DFT results

Q: What does r²SCAN give for RbAgF2 in I4/mcm?
A: The calculated Eg (direct) is 1.69 eV.

Task: estimate the HSE06 result for PdTeBr2 in P-1.
Answer: calculated Eg (direct) 1.57 eV

Task: estimate the HSE06 result for HgV2O6 in C2/m.
Answer: calculated Eg (direct) 3.30 eV

Q: What does r2SCAN+rVV10 give for CoMnTe2 in Pccm?
A: The calculated Eg (direct) is 0.32 eV.

Task: estimate the HSE06 result for Rb2PbBr2Cl4 in I4/mmm.
Answer: calculated Eg (direct) 1.67 eV

Q: What does HSE06 give for Li2ZnB2O5 in Cm?
A: The calculated Eg (direct) is 5.89 eV.

Q: What does HSE06 give for Ni2CoO6 in P-31m?
A: The calculated Eg (direct) is 2.22 eV.

Q: What does HSE06 give for RbInSi2S6 in P3_2?
A: The calculated Eg (direct) is 3.98 eV.

Q: What does r2SCAN+rVV10 give for FeSe in I-4m2?
A: The calculated Eg (direct) is 0.53 eV.

Q: What does HSE06 give for RbK3O2 in P42/mcm?
A: The calculated Eg (direct) is 2.96 eV.

Task: estimate the r2SCAN+rVV10 result for Be(N3)Cl in Pmma.
Answer: calculated Eg (direct) 4.05 eV

Q: What does HSE06 give for AgAuSc2O4 in R-3m?
A: The calculated Eg (direct) is 2.98 eV, the density ρ is 6.88 g cm⁻³ and the energy above the convex hull of competing phases is 10 meV/atom.

Q: What does HSE06 give for CsBi2ClF6 in Amm2?
A: The calculated Eg (direct) is 5.87 eV.

Q: What does r2SCAN+U give for Ga5Cr3O12 in I2_13?
A: The calculated Eg (direct) is 2.45 eV.

Task: estimate the HSE06 result for SrCaO2 in I4_1/amd.
Answer: calculated Eg (direct) 5.01 eV

Q: What does HSE06 give for Cs6O2Te in P31m?
A: The calculated Eg (direct) is 2.53 eV.